First-principles data

Within r2SCAN+rVV10, CsPdPaSe3 (P21/m) is found to have a site moments (Pa) of 0.11 μB.
Within r2SCAN+rVV10, Ba2MnPuSe5 (Cmc21) is found to have a site moments (Mn) of 4.10 μB and a site moments (Pu) of 4.40 μB.
Within r2SCAN, FeRh5Al4 (P4/mmm) is found to have a site moments (Fe) of 3.42 μB.
Within r2SCAN, TlCuScF6 (C2) is found to have a site moments (Cu) of 0.77 μB.